Calculated properties

Formula; Symmetry; Functional; Result
pyrite-type iridium dioxide; -; vdW-DF-C09; cell volume V (12 atoms) 115.3 Å³
Sc5SiSe4; #87; PET-OMAD-S (machine-learned potential); cell volume V (Z = 2) 394.2 Å³
Hf2Ni2Pt; #127; r2SCAN; cell volume V (10 atoms) 153.7 Å³
GaPO4; C2221; r2SCAN0; "cell volume V 338.4 Å³; number of atoms in the cell 24; volume per atom 14.10 Å³"
FePb2TaO6; #12; r2SCAN; cell volume V (Z = 2) 255.8 Å³
Li5MnCo4O10; #12; PBE+U; "cell volume V 336.8 Å³; number of atoms in the cell 40"
PbAl2ZrO6; #164; HSE06; "cell volume V (Z = 1) 121.8 Å³; volume per atom 12.18 Å³"
Al2CS; #115; r2SCAN+rVV10; "cell volume V (4 atoms) 60.56 Å³; volume per atom 15.14 Å³"
Ho3TlS; #62; r2SCAN+rVV10; "cell volume V (Z = 4) 502.0 Å³; volume per atom 25.10 Å³"
BaSrBiTaO6; #216; r2SCAN; cell volume V (40 atoms) 626.4 Å³
orthorhombic SrCuO2; -; r2SCAN+U; "cell volume V 228.3 Å³; number of atoms in the cell 16"
Pb3Sn2SSe4; #160; PBEsol; "cell volume V (hexagonal axes) 808.5 Å³; number of formula units Z 3; volume per atom 26.95 Å³"
ScFeO3; R-3c; r2SCAN; "cell volume V (hexagonal axes) 321.3 Å³; number of atoms in the cell 30; volume per atom 10.71 Å³"
LaZn3; P63/mmc; PET-MAD-S 1.6 (machine-learned potential); cell volume V (Z = 2) 167.4 Å³
Sr2BeP2; Cmc21; rMS-RPBEl; "cell volume V 510.7 Å³; number of formula units Z 4"
NaFe2IO6; #146; r2SCAN; "cell volume V (hexagonal axes, 30 atoms) 361.2 Å³; volume per atom 12.04 Å³"